r2SCAN predicts that BaZn₃F₉ (barium zinc fluoride) (P6/mmm) has a saturation magnetization of 0.042 T and a spin polarization P at the Fermi energy of -7 %. RPBE gives the (100) surface of SrPtGe₃ (strontium platinum germanide) (I4mm) (remark: on (100), C nearest to Ge, O to Ge and Sr) a dissociative chemisorption energy of CO₂ with fragments on neighbouring sites at the RPBE level of -0.03 eV. r2SCANh predicts that Mg11Al6Ti6O32 (R-3m) has a formation energy from the elements of -3.2 eV per atom. r2SCAN predicts that Ba₄Cu₃TiO₉ (barium copper titanium oxide) (Pm-3n) has a bulk modulus K of 131 GPa. r2SCAN+rVV10 gives Cs3Mg2PaS6 (C2/m) a d_NN(Pa–S) of 2.66 Å, a d_NN(Mg–S) of 2.67 Å and a d_NN(Cs–S) of 3.42 Å. r2SCAN gives ScCoIn₅ intermetallic (P4/mmm) a mean atoms-in-molecules (AIM) basin volume for Sc of 12.9 Å³, a mean atoms-in-molecules (AIM) basin volume for Co of 15.4 Å³ and a mean atoms-in-molecules (AIM) basin volume for In of 23.6 Å³. r2SCAN+rVV10 predicts that Y₅BiTe₅ (yttrium bismuth telluride) (C2/m) has an elastic stiffness C11 of 102 GPa, an elastic stiffness C12 of 13.4 GPa, an elastic stiffness C13 of 33.4 GPa, an elastic stiffness C22 of 145 GPa, an elastic stiffness C23 of 14.2 GPa and an elastic stiffness C33 of 105 GPa. r2SCAN + SOC gives NaAg₃Cl₄ (sodium silver chloride) (I-42m) a r²SCAN bandgap including SOC of 1.86 eV. r2SCAN predicts that Y4Ir2InGe4 (C2/m) has a Bader partial charge averaged over Y sites of 1.62 e, a Bader partial charge averaged over Ir sites of -1.34 e, a Bader partial charge averaged over In sites of -0.64 e and a Bader partial charge averaged over Ge sites of -0.79 e. r2SCAN gives Ru₁₆Si₁₆H (I4/mmm) (treated as non-magnetic) a formation energy from the elements of -0.6 eV per atom. r2SCAN gives Ba₂CaOs₃O₁₂ (barium calcium osmium oxide) (C2) an electron density-of-states effective mass of 7.2 m₀, a N_c at 300 K of 4.9e+20 cm^-3, an energy separation to the next conduction band of the same spin of 0.00 eV, a hole effective mass of 2.8 m₀, a m_dh* of 4.2 m₀ and a N_V (300 K) of 2.2e+20 cm^-3. r2SCAN+U predicts that Ca2FeO3Cl (P4/nmm) has a bulk modulus K of 70 GPa. r2SCAN+rVV10 gives Tl₃Sc₂USe₆ (thallium scandium uranium selenide) (C2/m) an electron m* (∥ b) of 0.82 m₀, an effective electron mass at 2° to the a direction of 0.95 m₀ and an effective electron mass at 2° to the ab-plane normal of 11 m₀. r2SCAN shifted to the HSE06 gap predicts that RbMn(SeO4)2 (P-1) has a direct-transition absorption onset at α = 1 × 10⁴ cm⁻¹ of 3.16 eV, a calculated offset of the absorption onset above the band gap of 0.00 eV, a direct-transition absorption onset at α = 10 × 10⁴ cm⁻¹ of 3.20 eV, an α_dir(589 nm) of 0.00 per μm and a maximum theoretical PV efficiency for a 0.5-micrometer-thick absorber (direct absorption only) of 2.0 %. r2SCAN predicts that Ba₂SrUO₆ (barium strontium uranium oxide) (P2₁/c) has a maximum directional lattice thermal conductivity at 300 K from the Boltzmann transport equation with r2SCAN of 1.86 W m⁻¹ K⁻¹. PBEsol gives MgO (Fm-3m) a static dielectric constant κ of 10. Experimentally, MgO (Fm-3m) has a static permittivity of 9.8 (at 10 GHz). r2SCAN+rVV10 predicts that Tl₂AsF₅ (Cmcm) has a hole effective mass along [100] of 1.7 m₀, a m*_h,∥c of 2.2 m₀ and a b-axis hole mass m_h,b of 6.0 m₀. LDA predicts that a neutral Ag vacancy in AgTeF6 (Fm-3m) (32-atom cell, from the pure elements) (remark: doubtful: it includes the strain energy of another functional's geometry) has a formation enthalpy of 1.1 eV. PBEsol gives CuGaSiTe4 (I-4) (remark: doubtful) a static dielectric constant κ of 14. r2SCAN+rVV10 predicts that Zn₄MnTe₅ (zinc manganese telluride) (I-4) has a shear modulus μ of 21.4 GPa, an elastic modulus (E) of 56.3 GPa, a Poisson ratio (ν) of 0.31, a calculated density of 5.52 g/cm³, a K of 50.1 GPa and a universal anisotropic index of 0.69. r2SCAN predicts that Ca₄RuIr₂ intermetallic (C2/m) has an intraband plasma frequency of 3.72 eV, a root-mean-square Fermi velocity of 6.43 ×10⁵ m/s, a ρ_0 × λ of 25.3 ×10⁻¹⁶ Ω m², a smallest intraband plasma frequency of 1.73 eV, a largest principal plasma frequency of 5.95 eV and a resistivity–mean free path product along the best axis of 10.5 ×10⁻¹⁶ Ω m². r2SCAN+rVV10 predicts that half-Heusler ErPdBi has a shear modulus of a randomly oriented polycrystal of 44.6 GPa, an aggregate Young's modulus of 116 GPa, a Poisson's ratio of a randomly oriented polycrystal of 0.296, a single-crystal elastic constant C11 of 149 GPa, a single-crystal elastic constant C12 of 67.1 GPa and a single-crystal elastic constant C13 of 67.1 GPa. When it is measured, the Young's modulus is 110 GPa (half-Heusler, polycrystal, PEM). r2SCAN with HSE06 band edges gives lithium substituting for beryllium in ZnBe₂S₃ (zinc beryllium sulfide) (Fdd2) (under growth conditions most conducive to the defect, on the 8a site at (0, 0, 0.5)) (remark: further charges may be stable) a formation energy (E_F = E_g/2) of -0.26 eV. PBEsol gives AgLiIn₂Te₄ (silver lithium indium telluride) (I-4) a formation energy from the elements of -0.4 eV per atom. HSE06 gives an oxygen interstitial in ZnSe₂O₅ (Pbcn) (remark: further charges may be stable) a (-2/0) thermodynamic transition level above the valence band edge of 2.19 eV and a (-2/0) thermodynamic transition level below the conduction band edge of 2.21 eV. r2SCAN gives NbOF₃ (P2₁2₁2₁) a ΔE_hull of 0.0 meV/atom, an atomization energy per atom of 5.64 eV per atom and a calculated density of 4.14 g/cm³. r2SCAN+rVV10 predicts that C₃₀H₃₂N₂O₂S₂Si₂ (P-1) has a calculated band gap of 1.9 eV. LDA gives MnPtRhPd₆ intermetallic (Cm) (remark: not the ground state; doubtful: it includes the strain energy of another functional's geometry) a formation energy from the elements of 0.0 eV per atom. r2SCAN predicts that ordered Ba₀.₂₅Ca₀.₇₅GeO₃ (Pm) has a calculated band gap of 2.0 eV. r2SCAN+rVV10 gives TaCl4 (C2/m) (at 300 K) a percentage ratio of third-order to harmonic forces under classical thermal sampling of 16, a four-phonon scattering as a percentage of all scattering of heat-carrying phonons of 19 and a Wigner coherence term as a percentage of total κ_L of 4. r2SCAN with HSE06 band edges gives oxygen substituting for fluorine in rutile MgF₂ (at the defect's most favorable μ limit) a formation energy (E_F = E_g/2) of 1.57 eV. r2SCAN predicts that BaCuO₂ (barium copper oxide) (Cmcm) (calculated at 600 K) has an upper cut-off frequency enclosing 50% of the integrated spectral thermal conductivity κ(ω) of 96 cm^-1 and an upper cut-off frequency enclosing 90% of the integrated spectral thermal conductivity κ(ω) of 337 cm^-1.